First-principles data

trigonal Hg$_{2}$Cu$_{2}$MgSr [No. 164] | HSE06 | lowest optical-branch frequency at the BZ center (negative for an imaginary mode): 48.11 cm^-1
rhombohedral TmTlS$_{2}$ [No. 166] | r2SCAN+rVV10 | C$_{11}$: 102 GPa | C$_{12}$: 28.0 GPa | C$_{13}$: 34.7 GPa | C$_{33}$: 99.1 GPa | C$_{44}$: 31.8 GPa | C$_{14}$: 12.3 GPa